Calculated properties

crystal, symmetry, functional, result
Ni4Pd3Cu, P4/mmm, r2SCAN, cell volume (Z = 1) 99.36 Å³
SrLaZrTaO4N2, No. 4, HSE06, cell volume V 270.2 Å³; number of atoms in the cell 20
Zn3As2, P42/nmc, PBEsol, conventional cell volume 796.4 Å³; number of formula units Z 8
Fe4Ni5Zn, No. 123, r2SCAN, cell volume 112.6 Å³; number of formula units Z 1; volume per atom 11.26 Å³
HgSiNP, No. 156, rSCAN, cell volume (Z = 1) 69.01 Å³
Pt5B2, No. 15, r2SCAN, cell volume V (Z = 4) 375.8 Å³
ScNbGe4, No. 22, PBEsol, unit-cell volume 398.4 Å³; number of atoms in the cell 24
MgZnO2, No. 156, PBE, volume of the conventional unit cell 48.99 Å³; number of formula units Z 1; volume per atom 12.25 Å³